Computed values

ThSrLi2Cl8 in P2/m, No. 10 by r²SCAN+rVV10 -> calculated band gap E_g 4.57 eV
BiPb2I in R-3m, No. 166 by HSE06 -> calculated band gap E_g 0.00 eV
RbCdP in P63/mmc, on the lattice of KCdP by B3LYP -> calculated band gap E_g 1.40 eV
GaNF in C2/m, No. 12 by r²SCAN0 -> calculated band gap E_g 4.81 eV